Calculated properties

## Y₆TeO₁₂ [R3̄, rhombohedral], Te_{Y}
r²SCAN with HSE06 band edges results
remark: further charges may be stable
no-phonon line energy for electron trapping by the defect in charge state +2: 3.26 eV
lattice reorganization energy λ (e⁻ capture, initial q = +2): 1.10 eV
avg. phonon energy (e⁻ capture at q = +2): 69 meV
Huang–Rhys factor (lower bound) for electron capture in the +2 charge state: 15.9
classical ΔEb for nonradiative electron capture at charge +2: 1.06 eV
luminescence band maximum for radiative capture of an electron by the defect with charge +2: 2.16 eV

## TiNb₂Te₆ [C2/m, monoclinic]
r²SCAN+rVV10 results
average volume per atom: 27.2 A^3/atom

## Cu₂As₂Se₅ [C2/m, monoclinic], 300 K
r²SCAN+rVV10 results
phonon frequency at which cumulative κ_lat reaches 50% of the total: 33 cm⁻¹
phonon frequency at which cumulative κ_lat reaches 90% of the total: 104 cm⁻¹

## amorphous SiO₂/largely crystalline HfO₂ carrying 10.9×10¹⁴ cations/cm² of U oxide as a layer
r²SCAN with HSE06's opening results
remark: a learned potential made the glass; this method failed its lab check
theoretical energy gap of the slab: 2.730 eV

## V₂OF₅ [P1, triclinic]
r²SCAN+U shifted to the HSE06 gap results
real part of the refractive index at 589 nm with the electric field 46° off the b axis: 1.86
RI at 589 nm (vibration direction 25° from a): 1.91
n(589 nm) at 27° from c: 1.94

## Mg₆Ni₁₆Si₇ [Fm3̄m, cubic]
DFT-r2SCAN results
single-axis rms displacement u_rms (Mg, 0 K): 0.055 Å
single-axis rms displacement u_rms (Ni, 0 K): 0.040 Å
single-axis rms displacement u_rms (Si, 0 K): 0.046 Å

## anatase-type ZrO₂
DFT-HSE06 results
theoretical energy band gap: 5.58 eV
measured: ZrO2 (phase not stated): band gap 5.8 eV (indirect)

## CoHf₃Se₆ [R3̄, rhombohedral]
DFT-r2SCAN results
first-neighbor distance r(Co–Se): 2.60 Å
first-neighbor distance r(Hf–Se): 2.68 Å

## I4/mcm Cr5B3(001) on Pnma BaI2(100)
r²SCAN+rVV10 with HSE06 band edges results
remark: this method failed a lab check: a barrier's change between two metals on one substrate
Schottky barrier Φn: 1.20 eV
Schottky barrier Φp: 2.70 eV

## Rb₂BiF₆ [P2₁/c, monoclinic]
r²SCAN shifted to the HSE06 gap results
linear absorption coefficient (direct transitions, 589 nm): 0.00 per μm

## RbBi [P21/c]
r²SCAN+rVV10 results
ratio of bulk modulus to shear modulus: 2.13
speed of longitudinal sound waves: 1.88 km s⁻¹
transverse speed of sound: 1.01 km s⁻¹
Debye-averaged speed of sound: 1.13 km s⁻¹
ΘD: 96 K
amorphous limit of the lattice thermal conductivity: 0.18 W/mK

## LaRhPdIn2 [P4/nmm]
DFT-r2SCAN results
hyperbolic bandwidth: 0.00 eV
⟨ε2^inter⟩ (800–2500 nm): 39

## FeTi₂Ge₂ [P4/mbm, tetragonal]
DFT-PBEsol results
density of states within about 0.2 eV of the Fermi energy: 0.619 states/eV per atom
DOS spin polarization near EF: -0.28 %
largest single-site spin moment (m_max): 1.244 μB
E_MAE (easy axis > 0): -0.004 meV atom⁻¹
uniaxial magnetocrystalline anisotropy constant Ku (positive for easy axis): -0.048 MJ/m³
μ_orb of the most magnetic element: 0.028 μB

## TiCo₄Ir [F4̄3m, cubic]
MACE-MPA-0 (machine-learned potential) results
incompressibility: 209 GPa

## CsIrS2 [P-3m1]
DFT-HSE06 results
theoretical energy band gap: 2.23 eV

## Co₄Al [C2/m, monoclinic]
DFT-r2SCAN results
theoretical energy band gap: 0.00 eV

## Sr₄MnFe₃O₁₂ [Im3̄m, cubic]
r²SCAN+U results
remark: metallic, and in good metals electrons carry most of the heat
ratio of bulk modulus to shear modulus: 1.55
speed of longitudinal sound waves: 7.29 km s⁻¹
transverse speed of sound: 4.29 km s⁻¹
Debye-averaged speed of sound: 4.76 km s⁻¹
ΘD: 630 K
amorphous limit of the lattice thermal conductivity: 1.7 W/mK

## Ba₄AgTlI₂ [P2/m, monoclinic]
r²SCAN+rVV10 results
DOS at EF with SOC: 0.55 per eV per atom

## Ga₂SeS₂ [Imm2, orthorhombic]
HSE06 + SOC results
undoped electrical conductivity over relaxation time at 900 K: 0.00021 ×10¹⁸ per Ω m s

## Rb₃SrNi₂F₉ [P3̄m1, trigonal]
r²SCAN+U results
E_above_hull: 32 meV atom⁻¹
ρ_calc: 4.48 g/cm^3

## HfZr₂Ni₄Ge₄ [Immm, orthorhombic]
DFT-r2SCAN results
imaginary part of the dielectric constant due to interband transitions at 0.5 eV: 47
imaginary part of the dielectric constant due to interband transitions at 0.75 eV: 34
imaginary part of the dielectric constant due to interband transitions at 1 eV: 30
imaginary part of the dielectric constant due to interband transitions at 1.25 eV: 29
imaginary part of the dielectric constant due to interband transitions at 1.5 eV: 25
imaginary part of the dielectric constant due to interband transitions at 2 eV: 20

## RbMoO₂(AsO₄) [Fddd, orthorhombic]
r²SCAN shifted to the HSE06 gap results
refractive index at 589 nm for light polarized along a: 1.83
refractive index along the b axis at 589 nm: 1.85
n (E ∥ c, λ = 589 nm): 1.95

## ZnCd3S2Te2 [Fmm2]
HISS+SOC results
theoretical energy band gap: 1.54 eV

## LaNbO4 [I41/a], Eu on La's site
r²SCAN with HSE06 band edges results
remark: further charges may be stable
charge-state transition level (0/-1) referenced to the VBM: 3.56 eV
charge-state transition level (0/-1) under the CBM: 2.21 eV

## MoO(P₂O₇) [C2/m, monoclinic]
r²SCAN+rVV10 results
exfoliation energy: 17.5 meV Å⁻²
energy cost per atom of exfoliating a layer: 28 meV atom⁻¹
depth of the monolayer valence band maximum below the vacuum level: 8.21 eV
monolayer EA: 6.45 eV
layer thickness between outermost atomic planes: 7.88 Å

## Ba₄PdAg₃ [Pmm2, orthorhombic]
DFT-r2SCAN results
σ_abs/V for a small spherical nanoparticle in water at λ = 400–700 nm: 30 μm²/μm³
σ_abs/V for a small spherical nanoparticle in water at λ = 700–1350 nm: 9.2 μm²/μm³

## SrGaSn [P6₃/mmc, hexagonal]
HSE06 + SOC results
intrinsic thermopower at 300 K: -5 uV/K
intrinsic thermopower at 600 K: -15 uV/K
intrinsic thermopower at 900 K: -27 uV/K

## C8H4N8Tl2 [C2/c]
r²SCAN+rVV10 shifted to the HSE06 gap results
optical absorption edge at 1 μm⁻¹ (direct transitions only): 3.92 eV
theoretical absorption threshold measured from the band-gap energy: 0.08 eV
optical absorption edge at 10 μm⁻¹ (direct transitions only): 3.92 eV
linear absorption coefficient (direct transitions, 589 nm): 0.00 per μm
η_max of an ideal 0.5 μm thick solar cell (direct transitions only): 0.1 %

## CuSeF6 [P-1]
r²SCAN+U results
mean Cu Bader volume: 8.8 Å3
mean Se Bader volume: 9.4 Å3
mean F Bader volume: 14.0 Å3

## SrNi₂Al [R3̄m, rhombohedral]
DFT-r2SCAN results
theoretical energy band gap: 0.00 eV

## Ba₃Au₄Sb₄ [C2/m, monoclinic]
r²SCAN+rVV10 results
σ_abs/V for a small spherical nanoparticle in water at λ = 400–700 nm: 16 μm²/μm³
σ_abs/V for a small spherical nanoparticle in water at λ = 700–1350 nm: 4.7 μm²/μm³

## La₃Cu (110) [P4/mmm, tetragonal], 5.1 Å slab
DFT-PBEsol results
γ_surf: 0.84 J m⁻²